formula, space group, method, remark, result
Ag2PbSTe2, Cmc21, optB86b-vdW, doubtful: it includes the strain energy of another functional's geometry, formation energy from the elements 0.0 eV/atom
CsNbWTe4, Pbcm, HSE06 hybrid DFT, -, net spin moment 0.0 μ_B/atom